Crystal	Space group	System	Functional	Remark	Result	lab value
trigonal PtS₂(0001) with a cubic PbTe(111) overlayer	-	-	r2SCAN+rVV10	-	work per unit area to separate the interface into two free surfaces 0.32 J m⁻²; closest atomic contact across the interface 3.07 Å; interface dipole -0.66 eV	-
MgMnTi2O6	R3	at 600 K	r2SCAN+U	-	median free path ℓ of the phonons that carry heat 22 nm; median group velocity of heat-carrying phonons 4.3 km s⁻¹; median lifetime of the phonons responsible for heat conduction 4.1 ps	-
BaHgSe₂O₈	R3̄	-	r2SCAN+SOC	-	r2SCAN-calculated gap including spin-orbit effects 2.75 eV	-
PtCoTe₄	P2/m	-	r2SCAN+rVV10	-	compression modulus 56 GPa	-
MgB₂O₄	C2/c	evaluated at temperature T = 600 K	DFT-r2SCAN	-	median free path ℓ of the phonons that carry heat 10 nm; median group velocity of heat-carrying phonons 5.2 km s⁻¹; median lifetime of the phonons responsible for heat conduction 1.8 ps	-
Hg₂SiGeP₄	I4̄	-	PET-OMat-S (machine-learned potential)	-	G_VRH 37.28 GPa; Hill-averaged Young's modulus 94.86 GPa; elastic stiffness constant C11 106.6 GPa; elastic stiffness constant C12 50.59 GPa; elastic stiffness constant C13 54.25 GPa; elastic stiffness constant C33 93.57 GPa	-
Dy₂O₂S	P3̄m1	-	DFT-r2SCAN	4f levels left out	energy above the hull (EAH) 0.0 meV atom⁻¹; ρ_calc 7.91 g cm⁻³	density = 7.88 g/cm³ (X-ray)
FeSn2	Fddd	-	DFT-r2SCAN	metallic, and in good metals electrons carry most of the heat	B/G ratio 2.10; longitudinal speed of sound 3.92 km s⁻¹; transverse wave speed cT 2.11 km s⁻¹; mean sound velocity vm 2.36 km s⁻¹; Debye temperature (ΘD) 260 K; minimal lattice thermal conductivity (k_min) 0.62 W m⁻¹ K⁻¹	-
Al₂Cu₂TeSe₃	C2	evaluated at temperature T = 300 K	DFT-r2SCAN	-	median free path ℓ of the phonons that carry heat 150 nm; median group velocity of heat-carrying phonons 2.5 km s⁻¹; median lifetime of the phonons responsible for heat conduction 62 ps	-
InS	P3m1	-	r2SCAN with independent particles and HSE06's gap, at long wavelengths	-	independent-particle birefringence Δn in the long-wavelength limit 0.096; independent-particle refractive index in the long-wavelength limit 2.61	-
C₁₆H₁₉NO₂S	P1̄	-	r2SCAN+rVV10	-	principal EFG component Vzz at the N site -9.85 ×10²¹ V/m²; electric field gradient asymmetry η at the nitrogen nucleus 0.30; magnitude of the N quadrupole coupling constant 4.87 MHz; maximum nitrogen nuclear quadrupole resonance (NQR) frequency 4.02 MHz; principal EFG component Vzz at the S site 3.54 ×10²¹ V/m²; electric field gradient asymmetry η at the sulfur nucleus 0.32	-
YAg2In	Fm-3m	(100) surface, ending in half a plane of Ag over YIn	DFT-r2SCAN	-	WF 3.96 eV	-
GaPoI	Pnnm	-	r2SCAN+rVV10	-	mean atomic volume 35.7 Å3/atom	-
Zr3O3N2	Cmcm	-	DFT-r2SCAN	-	Fröhlich α (electrons) 1.96; binding energy of the electron polaron 172 meV; polaronic electron mass 1.6 m0; effective longitudinal optical phonon frequency 86 meV	-
Zr5ZnSi3	P63/mcm	-	DFT-r2SCAN	-	g(EF) 0.75 per eV per atom	-
cubic SrS(100)/trigonal CaMg₂N₂(0001) heterointerface	-	-	r2SCAN+rVV10 with HSE06 band edges	-	valence band offset ΔEv (positive if lower in the substrate) -1.51 eV; conduction band offset ΔEc (positive if lower in the substrate) -1.40 eV	-
CaGeSiO5	C2/c	Ca on Ge's site, in the growth that favours it most	r2SCAN with HSE06 band edges	-	defect formation energy with EF halfway between the VBM and CBM 3.13 eV	-
Sb₂O₂S	P2₁/m	-	r2SCAN+rVV10	-	CBM effective mass 0.87 m0	-
HgBaLiF₆	P312	-	DFT-r2SCAN	-	Hg spin moment magnitude (with SOC) 0.30 μB; net μ_spin (SOC) 0.97 μB per formula unit	-
rhombohedral GaLaO₃	R3̄c	-	DFT-r2SCAN	-	mass-specific heat capacity at 300 K 0.401 J g⁻¹ K⁻¹	-
V₂CaF₁₂	P1̄	-	r2SCAN+rVV10	-	B/G ratio 1.75; longitudinal speed of sound 3.20 km s⁻¹; transverse wave speed cT 1.82 km s⁻¹; mean sound velocity vm 2.03 km s⁻¹; Debye temperature (ΘD) 255 K; minimal lattice thermal conductivity (k_min) 0.68 W m⁻¹ K⁻¹	-
ZnCu₂Ca₅	I4/mcm	-	DFT-r2SCAN	-	Cu 3d orbital occupancy per atom 9.9; band center ε_3d − EF of occupied Cu states -3.03 eV; Zn 3d orbital occupancy per atom 10; band center ε_3d − EF of occupied Zn states -7.10 eV	-
AsS₂	C2/m	-	SCAN+rVV10	-	mean atomic volume 20.8 Å3/atom	-
Al₆CuPt₂	P3̄m1	-	r2SCAN+SOC	-	mean atomic volume 16.7 Å3/atom	-
CuNiScMg(110) slab	F4̄3m	d_slab = 4.4 Å	r2SCAN+rVV10	-	density of states N(E) averaged over approximately EF ± 0.2 eV 0.872 states/eV per atom	-
Th₃La₃Si₄(010) slab	Amm2	-	DFT-r2SCAN	-	WF 2.66 eV	-
WSb₆O₁₂(31̄2̄1) slab	R3̄	-	DFT-r2SCAN	-	surface energy per unit area 0.17 J m⁻²	-
MoNb₃	Immm	-	DFT-PBEsol	-	lowest ω_opt(Γ) (< 0 if imaginary) 169.7 cm-1	-
MgPt2Zn	P4/mmm	-	DFT-r2SCAN	-	colour parameter L* 81; a* value 0.00; colour coordinate b* 5; chroma in the CIE L*a*b* colour space 5	-
Mn₂Ca₄O₇	Cmce	evaluated at temperature T = 300 K	r2SCAN+U	-	frequency at 50% cumulative lattice thermal conductivity 58 cm-1; frequency at 90% cumulative lattice thermal conductivity 308 cm-1	-
BeHg₂Te₃	Imm2	-	DFT-r2SCAN	-	ρ_calc 7.19 g cm⁻³; energy above the lowest-energy combination of other phases 31 meV atom⁻¹; cohesive energy Ec 2.18 eV/atom	-
ordered Hg₀.₅Zn₀.₅S	P3m1	-	DFT-PBEsol	without LO-TO splitting	highest Γ-point phonon frequency 326 cm-1	-